First-principles data

Formula & Symmetry & Case & Functional & Remark & Result \\
\hline
Ba$_7$Bi$_3$O$_2$ & I4/mmm, No. 139 & - & r2SCAN+rVV10 & metallic, and in good metals electrons carry most of the heat & bulk over shear modulus 1.98; longitudinal sound speed 3.14 km/s; transverse sound speed 1.72 km/s; mean sound speed 1.92 km/s; Debye temperature 175 K; minimum lattice thermal conductivity 0.34 W/(m K) \\
Zr$_5$AlPb$_3$ (0001) surface & P6$_3$/mcm, No. 193 & outermost layer Zr$_3$Pb$_3$, subsurface Zr$_2$Al & r2SCAN & - & work function 4.0 eV \\